Compound, Symmetry, Theory, Result
MgLa2HfO6, #148, HSE06 hybrid DFT, computed bandgap energy 6.4 eV
film of Nb5Si3 (101) on Al (111), -, r²SCAN+rVV10, work of separation 3.05 J m-2; closest atomic contact across the interface 2.59 Å; contact potential difference Φ(Nb5Si3) − Φ(Al) -0.21 eV